| compound | symmetry | method | elastic constant C44 [GPa] | elastic constant C55 [GPa] | elastic constant C66 [GPa] |
|---|---|---|---|---|---|
| Ag-Au-In compound Ag3Au3In2 | Pmmm | r2SCAN | 33.7 | 41.5 | 21.1 |